Simulation summary

With DFT (r2SCAN), we obtain for AgGa3As2Se2 (P-4m2) an E_f of -0.5 eV/atom.
Calculations on In3Co28La18 (No. 139) with DFT (r2SCAN) yield a bulk elastic modulus of 71 GPa.